Simulation summary

Within r2SCAN meta-GGA, orthorhombic AgGaS2 is found to have a Pugh's ratio B/G of 3.19, a compressional wave velocity of 4.54 km s⁻¹, a transverse speed of sound of 2.13 km s⁻¹, an average speed of sound of 2.40 km s⁻¹, a TD of 257 K and a κL,min of 0.63 W/(m·K). In the lab, AgGaS2 (I-42d) shows a Debye temperature of 255 K (single crystal).
Within r2SCAN meta-GGA, DyPt2In intermetallic in P6_3/mmc, #194 (remark: metallic, and in good metals electrons carry most of the heat) is found to have a Pugh's ratio B/G of 3.37, a compressional wave velocity of 3.72 km s⁻¹, a transverse speed of sound of 1.72 km s⁻¹, an average speed of sound of 1.93 km s⁻¹, a TD of 212 K and a κL,min of 0.54 W/(m·K).
Within r2SCAN meta-GGA, Ba3Sn5 in Cmcm (remark: metallic, and in good metals electrons carry most of the heat) is found to have a Pugh's ratio B/G of 1.64, a compressional wave velocity of 3.16 km s⁻¹, a transverse speed of sound of 1.83 km s⁻¹, an average speed of sound of 2.03 km s⁻¹, a TD of 184 K and a κL,min of 0.35 W/(m·K).
CaSnSe2 (calcium tin selenide) in P4/mmm, #123 was studied in r²SCAN+rVV10, where its Pugh's ratio B/G equals 1.77, its compressional wave velocity equals 4.40 km s⁻¹, its transverse speed of sound equals 2.50 km s⁻¹, its average speed of sound equals 2.78 km s⁻¹, its TD equals 278 K and its κL,min equals 0.59 W/(m·K).